According to PBEsol+DMFT, a film with its surfaces parallel to the (110) planes of ZrTiCu (thickness of about 9 Å, with substitution of the outermost Cu by Au) has a Sommerfeld coefficient γ of 14.328 mJ/(mol K²).
At the PBEsol+DMFT level, Ta3Mo (C2/m) shows a Sommerfeld coefficient γ of 9.588 mJ/(mol K²).